Task: estimate the r²SCAN+rVV10 result for CuBaSiTe3 (Pc).
Answer: shear elastic modulus 15 GPa and modulus of elasticity 37 GPa

Q: What does r²SCAN give for Ir6TaSc (P4/mmm)?
A: The principal component of the electric field gradient at the scandium site is 0.69 ×10²¹ V/m², the EFG asymmetry parameter η at the Sc site is 0.00, the Sc quadrupolar coupling constant C_Q (absolute value) is 3.66 MHz, the Sc NQR frequency ν_NQR (highest line) is 0.785 MHz, the principal component of the electric field gradient at the tantalum site is -2.93 ×10²¹ V/m² and the EFG asymmetry parameter η at the Ta site is 0.00.

Task: estimate the r²SCAN result for Au7P10I (P-31m) (at 600 kelvin).
Answer: a-axis phonon thermal conductivity κ_ph 1.3 W/m·K, LTC along the b-axis 1.3 W/m·K and LTC along the c-axis 2.0 W/m·K

Task: estimate the HSE06 result for a neutral Te vacancy (next to 5 Pb and 1 Sn) in Pb4SnSe2Te3 (Cm) (30-atom cell).
Answer: theoretical largest spacing between adjacent energy levels near the Fermi level 0.632 eV and theoretical gap between the highest occupied and lowest unoccupied levels 0.632 eV

Q: What does r²SCAN give for TaCa3N3 (Cmcm)?
A: The linear pressure coefficient of E_g is 0.2 meV/GPa, the theoretical change in band gap per unit volumetric strain is -0.02 eV, the theoretical logarithmic volume derivative of the minimum direct bandgap is -0.02 eV and the K is 86.3 GPa.

Q: What does r²SCAN give for ZnCaGe (Pnma)?
A: The unscreened intraband plasma energy is 1.69 eV, the minimum unscreened plasma energy over polarizations is 1.39 eV, the energy of the lowest plasmon mode is 14.03 eV, the α_s (opaque sample) is 49 %, the luminous transmittance T_lum for a 10 nm thin film is 17 % and the energy width ΔE of the hyperbolic window is 0.00 eV.

Q: What does r²SCAN+rVV10 with HSE06 band edges give for CrB-type TaB(010) on cubic CdSe(110) (remark: this method failed a lab check: a barrier's change between two metals on one substrate)?
A: The Φ_Bn is -0.23 eV and the Φ_Bp is 1.62 eV.

Task: estimate the r²SCAN+U result for perovskite MnTbO3 (remark: 4f moments left out).
Answer: net spin moment 0.8 Bohr magnetons per atom